First-principles data

When Ac2MnIrO8 [P-1] is calculated with hybrid DFT (HSE06), the sizes of the largest moments within atomic spheres (Mn) is 2.64 μB, the sizes of the largest moments within atomic spheres (Ir) is 0.42 μB and the sizes of the largest moments within atomic spheres (O) is 0.17 μB. When CdCo2Br6 [C2/m] is calculated with hybrid DFT (HSE06), the sizes of the largest moments within atomic spheres (Co) is 2.61 μB. We ran hybrid DFT (HSE06) on Sr3ScCrO6 [R-3c] and found that its sizes of the largest moments within atomic spheres (Cr) is 2.42 μB. When FeSc2TiO6 [P1] is calculated with hybrid DFT (HSE06), the sizes of the largest moments within atomic spheres (Fe) is 3.39 μB. When K3CuZn2F9 [C2/m] is calculated with hybrid DFT (HSE06), the sizes of the largest moments within atomic spheres (Cu) is 0.83 μB. When Li4Fe3AlO8 [R-3m] is calculated with hybrid DFT (HSE06), the sizes of the largest moments within atomic spheres (Fe) is 4.03 μB and the sizes of the largest moments within atomic spheres (O) is 0.33 μB. When Na2VBr2Cl2 [Cmmm] is calculated with hybrid DFT (HSE06), the sizes of the largest moments within atomic spheres (V) is 2.52 μB. We ran hybrid DFT (HSE06) on CoPuO4 [Cmmm] and found that its sizes of the largest moments within atomic spheres (Co) is 3.01 μB, its sizes of the largest moments within atomic spheres (Pu) is 2.46 μB and its sizes of the largest moments within atomic spheres (O) is 0.26 μB.